Computed values

[r²SCAN+U+rVV10] Ge₂WF₈ in P1̄, no. 2: effective mass of electrons = 14.00 m0
[DFT-PBEsol] LuScTa2O8 in I-4m2: effective mass of electrons = 1.17 m0
[DFT-PBEsol] LiAgAl₂Te₂Se₂ in C2, no. 5: effective mass of electrons = 0.17 m0
[r²SCAN+rVV10] ordered Na₀.₅Li₀.₅GeBr₃ in C2/c, no. 15: effective mass of electrons = 1.00 m0
[MS0] Cs2SrZnBr6 in Fm-3m: effective mass of electrons = 0.37 m0
[r²SCAN+U] Sr₂Co₂O₅ in Cm, no. 8: effective mass of electrons = 12.00 m0
[DFT (LDA)] RbVN₂ in Fd3̄m, no. 227: effective mass of electrons = 0.19 m0
[r²SCAN+U] α-VO(TeO3) in P21/c: effective mass of electrons = 3.20 m0